Simulation summary

We ran DFT (r2SCAN) on tetragonal Ti3Mn4Al (space group P4/mmm, No. 123) and found that its density is 5.65 g cm⁻³, its E_coh is 4.02 eV atom⁻¹ and its density of states at the Fermi level is 0.94 per eV per atom.

We ran r2SCAN+rVV10 on HgGa2SiAs4 (space group I-4) and found that its density is 5.99 g cm⁻³, its energy above the convex hull of competing phases is 53 meV per atom and its E_coh is 3.19 eV atom⁻¹.